Simulation summary

[r2SCAN+rVV10 with HSE06 band edges] LaInGeS4 (P21), Fe on Ge's site, in the growth that favours it most: formation energy with Fermi level at valence band top (charge -4) = 7.73 eV
[r2SCAN] Ba3Ir on amorphous Al2O3 (remark: a learned potential made the glass): work function of the parted electrode = 2.29 eV